Computed values

When Cr2Sr3O7 (I4/mmm) is calculated with r2SCAN+U, the lead of the best altermagnetic order over the best other is -24.3 meV per magnetic atom.